Calculated properties

Formula; Symmetry; Functional; Remark; Result
BaPbTi2O6; Amm2; DFT (r2SCAN); -; "unit cell volume 256.2 Å³; number of formula units Z 2"
Sr2Pd3CuBi4; P-4m2, #115; MACE-MPA-0 (machine-learned potential); -; "unit cell volume (Z = 1) 259.4 Å³; volume per atom 25.94 Å³"
L12 Mn3Ir; -; RPBE; -; unit cell volume (Z = 1) 51.92 Å³
trirutile NiTa2O6; -; DFT (PBEsol); -; "unit cell volume 201.0 Å³; number of formula units Z 2"
CaPdGaGe; R3m; DFT (PBEsol); -; "unit cell volume (hexagonal axes) 245.5 Å³; number of formula units Z 3"
thortveitite-type In2Ge2O7; C2/m; DFT (r2SCAN); -; unit cell volume (Z = 2) 286.7 Å³
ThOS; P4/nmm, #129; r2SCAN+rVV10; -; "unit cell volume 106.1 Å³; number of formula units Z 2"
ScAl5N6; P3m1, #156; DFT (r2SCAN); -; unit cell volume (Z = 1) 132.4 Å³
SrZrPd4Ga4; P4mm, #99; DFT (PBE); -; "unit cell volume 189.0 Å³; number of atoms in the cell 10; volume per atom 18.90 Å³"
Sr2ZrSnO6; Fm-3m, #225; AM05; -; "unit cell volume 549.1 Å³; number of formula units Z 4"
Janus SnSSe; -; PBE+D3(BJ); -; "unit cell volume (Z = 1) 72.12 Å³; volume per atom 24.04 Å³"
anti-Ruddlesden–Popper Ca4As2O; I4/mmm; DFT (r2SCAN); -; "unit cell volume 316.4 Å³; number of atoms in the cell 14"
Ti11B18C2; Immm, #71; DFT (r2SCAN); -; unit cell volume (62 atoms) 533.2 Å³
rhombohedral GeSe; -; PET-OMat-S (machine-learned potential); -; "unit cell volume (hexagonal axes, Z = 3) 143.5 Å³; volume per atom 23.91 Å³"
HfZrSe4; C2/m; PET-OMat-S+D3(BJ) (machine-learned potential); -; "unit cell volume 291.9 Å³; number of formula units Z 2"
CdRh2In; Fm-3m, #225; hybrid DFT (HSE06); -; "unit cell volume 259.6 Å³; number of atoms in the cell 16; volume per atom 16.22 Å³"
cubic Laves phase LaNi2; -; DFT (r2SCAN); -; unit cell volume (24 atoms) 390.6 Å³
Sn3O4; P2_1/c, #14; r2SCAN+rVV10; -; "unit cell volume (14 atoms) 226.0 Å³; volume per atom 16.14 Å³"
Al2B4SbPAs4; Cm; hybrid DFT (HSE06); -; "unit cell volume 401.9 Å³; number of formula units Z 2"
Ge3Pb3C2; Pmm2, #25; r2SCAN+SOC; -; unit cell volume (8 atoms) 173.3 Å³
KCu3Se2; P-3m1; DFT (r2SCAN); doubtful: two programs disagree under PBEsol; unit cell volume (Z = 1) 152.3 Å³
Pb2Fe(CN)6; P-3, #147; r2SCAN+rVV10; -; unit cell volume (Z = 1) 231.4 Å³
Cu7In3; C2; DFT (PBE); -; "unit cell volume 300.5 Å³; number of formula units Z 2"
SmFe2Ga8; Pbam, #55; DFT (r2SCAN); -; "unit cell volume 713.7 Å³; number of atoms in the cell 44"
Ga2AsP; Cmmm; DFT-LDA; -; "unit cell volume 357.4 Å³; number of atoms in the cell 16"
SnSi2Ge2; Cm, #8; DFT (r2SCAN); -; "unit cell volume 475.5 Å³; number of formula units Z 4"
CsRb2RuF6; Pmmn, #59; DFT (r2SCAN); -; "unit cell volume 431.8 Å³; number of formula units Z 2; volume per atom 21.59 Å³"
perovskite LaInO3; -; r2SCAN+rVV10; -; unit cell volume (Z = 4) 278.8 Å³
RuPdNi2Si2Ge2; Pm; DFT (r2SCAN); -; "unit cell volume 109.6 Å³; number of atoms in the cell 8; volume per atom 13.70 Å³"
Ti5Al; Cmmm, #65; DFT (r2SCAN); -; "unit cell volume 202.2 Å³; number of atoms in the cell 12; volume per atom 16.85 Å³"
LiS; Fm-3m, #225; PET-OMat-S (machine-learned potential); -; "unit cell volume 129.0 Å³; number of atoms in the cell 8"
Tl2SCl6; Fm-3m; DFT-LDA; -; "unit cell volume 819.6 Å³; number of formula units Z 4"